CuRu3Al2 in P-3m1 by PET-OMAD-S (machine-learned potential) => ΔH_f -0.24 eV per atom
tetragonal Pt9Pb in I4/mmm, #139 by r2SCAN => incompressibility 229 GPa
tetragonal NaBiV2O6 in P4mm, #99 by r2SCAN => calculated band gap E_g 0.00 eV
orthorhombic ScAlMoO6 in Pbcn, #60 by r2SCAN+U => net magnetization 0.00 μB per atom
orthorhombic ZnMnSe2 in Pmc21, #26 by r2SCAN+rVV10 => mass per unit volume 4.91 g/cm^3, energy above the lowest-energy combination of other phases 22 meV per atom, atomisation energy per atom 3.49 eV per atom [experiment: Zn0.5Mn0.5Se (alloy, wurtzite, P63mc): density = 4.7869 g/cm³ (X-ray density, X-ray diffraction)]
cubic La3Ir4Ge13 in Pm-3n, #223 by r2SCAN => net magnetization 0.00 μB per atom
WMoS3Se, sheet by PBEsol (remark: doubtful) => average electron effective mass 0.44 m_e
cubic LuCu4Ga in F-43m, #216 by PBEsol => average linear CTE at room temperature from full quasi-harmonic PBEsol calculations 16.0 10⁻⁶/K, fraction of the positive thermal expansion canceled by negative-Grüneisen modes at room temperature (PBEsol) 0.0 %
tetragonal Li4OI2 in I4/mmm, #139, nanosheet, layer count 1 by PBE+D3(BJ) => cleavage energy E_cl 0.40 J/m^2
orthorhombic Pb2GeCl6 in P212121, #19 by r2SCAN+rVV10 => calculated band gap E_g 3.86 eV
HgZnSeS in P3m1, 3 + 3 superlattice by PBE => mass per unit volume 6.210 g/cm^3, average nearest-neighbor distance 2.484 Å, lattice constant a 4.124 Å, c-axis length 20.53 Å, mean interatomic distance between selenium and its 4 nearest neighbouring atoms 2.591 Å, mean interatomic distance between sulfur and its 4 nearest neighbouring atoms 2.501 Å
tetragonal gadolinium vanadate in I41/a, #88 by r2SCAN => mass per unit volume 6.18 g/cm^3, energy above the lowest-energy combination of other phases 22 meV per atom, atomisation energy per atom 6.57 eV per atom [experiment: GdVO4 (zircon, I41/amd): density = 5.48 g/cm³ (single crystal)]
hexagonal NbW3Se8 in P-6m2, #187, ε_biax = +3% in the (0001) plane by LDA => calculated band gap E_g 0.00 eV
osbornite (titanium mononitride), under uniaxial strain of -3.6% in the [110] direction, other dimensions fixed by MEAM (force field) => lowest optical phonon frequency at Γ (imaginary shown as negative) 527.8 1/cm
trigonal CaFe2O6 in P-31m, #162 by r2SCAN+U => maximum atomic magnetic moment μ_max 2.63 μB, J_s 0.00 T, energy gain of the FM state over the most stable alternative spin configuration -73.9 meV per magnetic atom
rhombohedral NiTcO3 in R3c, #161 by r2SCAN+rVV10 => mass per unit volume 6.62 g/cm^3, energy above the lowest-energy combination of other phases 30 meV per atom, atomisation energy per atom 5.51 eV per atom
hexagonal NaSrSb in P-62m, #189 by PBEsol => V/N 31.1 A^3/atom
trigonal cesium bismuth molybdate in P-3m1, #164 by r2SCAN => mass per unit volume 4.15 g/cm^3, energy above the lowest-energy combination of other phases 29 meV per atom, atomisation energy per atom 5.11 eV per atom
trigonal LaAl2Si2 in P-3m1, #164 by r2SCAN => shear modulus 43 GPa, Young's modulus 109 GPa
orthorhombic Cr2MoAsO8 in Immm, #71 by r2SCAN => ΔH_f -2.02 eV per atom
HfTiO4 in P21 by PBEsol => lattice constant a 4.834 Å, unit-cell edge length b 4.934 Å, c-axis length 5.087 Å, lattice angle β of the conventional cell 90.09 deg
tetragonal CaCu2Si2 in I4/mmm, #139 by PBEsol, Reuss's bound at 300 K => bulk modulus in the Reuss approximation at room temperature calculated with the PBEsol functional 96 GPa [experiment: bulk modulus = 93 GPa]
orthorhombic triuranium silicide in Cmcm, #63 by PBE => mass per unit volume 15.72 g/cm^3, energy above the lowest-energy combination of other phases 213 meV per atom, atomisation energy per atom 5.88 eV per atom, electronic density of states at the Fermi level N(E_F) 2.64 per eV per atom [experiment: U3Si (body-centered tetragonal, I4/mcm): density = 15.58 g/cm³ (X-ray diffraction)]
PbC6ClF in P1 by r2SCAN+rVV10 => shear modulus 53 GPa, Young's modulus 133 GPa
hexagonal ThRe3C2 in P6/mmm, #191 by r2SCAN => ΔH_f 0.17 eV per atom
tetragonal Mn2Ni2GeSb in I-42d, #122 by r2SCAN => mass per unit volume 7.41 g/cm^3, energy above the lowest-energy combination of other phases 51 meV per atom, atomisation energy per atom 4.00 eV per atom, electronic density of states at the Fermi level N(E_F) 0.40 per eV per atom
rhombohedral LaScN2 in R-3m, #166 by derived from perturbation theory for the dielectric response (r2SCAN) => largest principal refractive index 3.71, largest principal Born effective charge of Sc 4.19 e
monoclinic potassium hexachlorostannate(IV) in P21/c, #14, ε_biax = +0.8% in the (010) plane by TASK (remark: doubtful) => direction-averaged hole mass m_h (harmonic mean) 3.354 m_e
Rb2ZnI4 in P21/m by r2SCAN+rVV10 => calculated band gap E_g 3.59 eV
cubic Ta3Sb in Pm-3n, #223 by PET-MAD-S 1.6 (machine-learned potential) => lowest optical phonon frequency at Γ (imaginary shown as negative) 75.08 1/cm
monoclinic LiCu2RhCl6 in C2, #5 by r2SCAN with spin-orbit coupling => r²SCAN band gap including spin–orbit coupling 1.16 eV
hexagonal KReN2 in P63/mmc, #194 by r2SCAN+rVV10 => incompressibility 193 GPa